## SnAuYS3 in Pnma
DFT (r2SCAN) results
cell volume V: 578.2 Å³
number of formula units Z: 4